Within r2SCAN shifted to the HSE06 gap, monoclinic Hf3Ca2S8 in C2/m is found to have a computed absorption edge offset above E_g of 0.23 eV, a direct absorption onset at α = 10 μm⁻¹ of 3.12 eV, an α_direct at λ = 589 nm of 0.00 per μm and a limiting efficiency of a 0.5-micrometre-thick solar cell based on the direct absorption spectrum of 8.3 %.
Within vdW-DF2, trigonal PtTlAsO6 in P312 (remark: doubtful: it includes the strain energy of another functional's geometry) is found to have an enthalpy of formation of -0.74 eV/atom.